Simulation summary

| crystal | space group | system | functional | remark | result |
|---|---|---|---|---|---|
| HfZr2S5Te | P1 | P1 order with 56% unlike pairs | r²SCAN+D3(BJ) | - | energy of formation -1.72 eV per atom |
| In2As | P-3m1 | - | r²SCAN+rVV10 | - | daylight through a 10 nm film 11 %; width of hyperbolic range 0.00 eV; mean interband ε2 from 800 to 2500 nm 18 |
| Rb5CuP2 | P6_3/mmc | - | r²SCAN+rVV10 | - | electron mass (in the ab plane) 0.36 m_e; electron mass (along c) 0.23 m_e |
| Pd6SbTe2 | I4mm | - | HISS | - | computed band gap 0.00 eV |
| Mg2Sc3CrS8 | R-3m | - | DFT (r2SCAN) | - | energy of formation -1.84 eV per atom |
| Lu2C3N6 | C2/m | - | PET-MAD-S 1.6 (machine-learned potential) | - | lowest optical phonon at the zone centre (negative if imaginary) 76.76 cm⁻¹; mean lattice thermal conductivity at 300 K 6.455 W/(m K); mean lattice thermal conductivity at 300 K with a single isotope of each element 6.457 W/(m K) |
| AcGe2 | P6/mmm | (11-22) surface | r²SCAN+rVV10 | - | work function 3.47 eV |
| SrHfS3 | R3c | - | DFT (r2SCAN) | - | density 5.04 g/cm³ |
| Ti4NiAg | Cmmm | on the lattice of Ti4PdAg | EAM (force field) | doubtful: it relaxed to a cell whose proportions differ from the given one's by over 8% | lowest optical phonon at the zone centre (negative if imaginary) 119.3 cm⁻¹ |
| SrDy2O4 | Pnma | at 600 K | DFT (r2SCAN) | - | median free path (heat carriers) 12 nm; median speed (heat carriers) 2.6 km/s; median lifetime (heat carriers) 3.8 ps |
| Cs2AgAuTe2 | P-6m2 | K dopant on a Cs site, 1 in 8 | DFT (r2SCAN) | - | substitution energy 0.20 eV |
| Cs3SnPSe7 | P-1 | - | r²SCAN+rVV10 | - | nearest neighbours (P–Se) 2.16 Å; nearest neighbours (Se–Se) 2.34 Å; nearest neighbours (Sn–Se) 2.45 Å; nearest neighbours (Cs–Se) 3.59 Å |